DFT results

geikielite (magnesium titanate) was studied in r2SCAN meta-GGA, where its shortest Ti–O bond length equals 1.86 Å and its shortest Mg–O bond length equals 2.05 Å.

Rh2B (space group Pnma) was studied in r2SCAN meta-GGA, where its shortest Rh–B bond length equals 2.08 Å.

Within r2SCAN meta-GGA, Cr5Mn (space group Cmmm) is found to have a distance between nearest chromium atoms of 2.58 Å and a shortest Cr–Mn bond length of 2.58 Å.

CaLa2Y2 (space group P4/mbm) was studied in r2SCAN meta-GGA, where its shortest La–Y bond length equals 3.40 Å and its distance between nearest calcium atoms equals 3.72 Å.

Within r2SCAN meta-GGA, Li2SO4·H2O (space group P21) is found to have a shortest H–O bond length of 0.97 Å, a shortest S–O bond length of 1.47 Å and a shortest Li–O bond length of 1.91 Å.

Within r2SCAN meta-GGA, Li5PuO6 (space group C2/m) is found to have a shortest Pu–O bond length of 1.96 Å and a shortest Li–O bond length of 2.09 Å.

Ca3Ga3N5 (space group P-1) was studied in r2SCAN meta-GGA, where its shortest Ga–N bond length equals 1.90 Å and its shortest Ca–N bond length equals 2.33 Å.

Within r2SCAN meta-GGA, CaZnSi3O8 (space group P-1) is found to have a shortest Si–O bond length of 1.59 Å, a shortest Zn–O bond length of 1.90 Å and a shortest Ca–O bond length of 2.32 Å.

Within r2SCAN+U+rVV10, RbCoMoCl6 (space group C2) is found to have a shortest Co–Cl bond length of 2.45 Å, a shortest Mo–Cl bond length of 2.47 Å and a shortest Rb–Cl bond length of 3.23 Å.

ScCoGa (space group P63/mmc) was studied in r2SCAN meta-GGA, where its shortest Co–Ga bond length equals 2.45 Å and its shortest Sc–Ga bond length equals 2.88 Å.

Within r2SCAN meta-GGA, K3Na3Nb8O15(PO4)5 (space group R32) is found to have a shortest P–O bond length of 1.50 Å, a shortest Nb–O bond length of 1.88 Å, a shortest Na–O bond length of 2.34 Å and a shortest K–O bond length of 2.82 Å.

Within r2SCAN+U, PrCu3Fe4O12 (space group Im-3) is found to have a shortest Cu–O bond length of 1.87 Å, a shortest Fe–O bond length of 2.00 Å and a shortest Pr–O bond length of 2.62 Å.

δ-aluminum hydroxide was studied in r2SCAN meta-GGA, where its shortest O–H bond length equals 0.97 Å and its shortest Al–O bond length equals 1.89 Å.

Within r2SCAN meta-GGA, BaCa2Au2 (space group I4/mmm) is found to have a distance between nearest gold atoms of 2.90 Å, a shortest Ca–Au bond length of 3.06 Å and a shortest Ba–Au bond length of 3.71 Å.

C12H16I3KMnO15 (space group P1) was studied in r2SCAN+U+rVV10, where its distance between nearest iodine atoms equals 2.87 Å.

Ga2V4O9 (space group C2/c) was studied in r2SCAN+U, where its shortest Ga–O bond length equals 1.92 Å and its shortest V–O bond length equals 1.92 Å.

Within r2SCAN meta-GGA, Ba3CuGa2 (space group C2/c) is found to have a shortest Cu–Ga bond length of 2.41 Å and a shortest Ba–Cu bond length of 3.27 Å.

Ca7In10 (space group R-3m) was studied in r2SCAN meta-GGA, where its distance between nearest indium atoms equals 2.92 Å and its shortest Ca–In bond length equals 3.11 Å.

FePd2Pt6 (space group P42/mnm) was studied in r2SCAN meta-GGA, where its shortest Pd–Pt bond length equals 2.70 Å, its shortest Fe–Pt bond length equals 2.72 Å and its distance between nearest platinum atoms equals 2.73 Å.

Within r2SCAN+rVV10, CH3N2ORb (space group Pbca) is found to have a shortest N–H bond length of 1.02 Å, a shortest C–O bond length of 1.29 Å and a shortest Rb–O bond length of 2.88 Å.

Within r2SCAN meta-GGA, AgZnVO4 (space group I-4) is found to have a shortest V–O bond length of 1.72 Å, a shortest Zn–O bond length of 1.94 Å and a shortest Ag–O bond length of 2.35 Å.

Within r2SCAN+U, K2Li2PuO4 (space group C2/m) is found to have a shortest Li–O bond length of 1.94 Å, a shortest Pu–O bond length of 2.22 Å and a shortest K–O bond length of 2.82 Å.

Mn3Fe (space group Amm2) was studied in r2SCAN meta-GGA, where its shortest Mn–Fe bond length equals 2.55 Å and its distance between nearest manganese atoms equals 2.65 Å.

Ba4Te3Se (space group Pmmm) was studied in r2SCAN+rVV10, where its shortest Ba–Se bond length equals 3.37 Å and its shortest Ba–Te bond length equals 3.44 Å.

LaYMg17 (space group R3m) was studied in r2SCAN meta-GGA, where its distance between nearest magnesium atoms equals 2.94 Å, its shortest Y–Mg bond length equals 3.49 Å and its shortest La–Mg bond length equals 3.57 Å.

RbZnCl3 (space group Cmc21) was studied in r2SCAN+rVV10, where its shortest Zn–Cl bond length equals 2.22 Å and its shortest Rb–Cl bond length equals 3.38 Å.

LiCr(PO4)(OH) (space group P-1) was studied in r2SCAN+U, where its shortest H–O bond length equals 0.98 Å, its shortest P–O bond length equals 1.53 Å, its shortest Cr–O bond length equals 1.95 Å and its shortest Li–O bond length equals 1.97 Å.

Ag3Te (space group I4/mmm) was studied in r2SCAN meta-GGA, where its distance between nearest silver atoms equals 2.87 Å and its shortest Ag–Te bond length equals 2.95 Å.

Cs3TcN3 (space group C2/m) was studied in r2SCAN+rVV10, where its shortest Tc–N bond length equals 1.77 Å and its shortest Cs–N bond length equals 2.93 Å.

Within r2SCAN meta-GGA, SrLa3In4 (space group P4/mmm) is found to have a shortest La–In bond length of 3.44 Å and a shortest Sr–In bond length of 3.45 Å.

Within r2SCAN meta-GGA, Yb4Ni13C4 (space group Cmmm) is found to have a distance between nearest carbon atoms of 1.35 Å, a shortest Ni–C bond length of 1.86 Å, a distance between nearest nickel atoms of 2.39 Å and a shortest Yb–Ni bond length of 2.66 Å.

TlCmTe2 (space group R-3m) was studied in r2SCAN+rVV10, where its Cm–Te nearest-neighbor distance equals 3.14 Å and its shortest Tl–Te bond length equals 3.44 Å.